Computed values

Rh5CoS8 [F-43m] by r²SCAN shifted to the HSE06 gap → direct absorption at 589 nm 61 per μm, efficiency of an ideal solar cell 0.5 μm thick by direct absorption 20.7 %
Np2Th2N7 [Fd-3m] by r²SCAN shifted to the HSE06 gap → direct absorption at 589 nm 5.9 per μm, efficiency of an ideal solar cell 0.5 μm thick by direct absorption 16.8 %
type-II clathrate Ge [Fd-3m] by r²SCAN shifted to the HSE06 gap → direct absorption at 589 nm 4.5 per μm, efficiency of an ideal solar cell 0.5 μm thick by direct absorption 21.7 %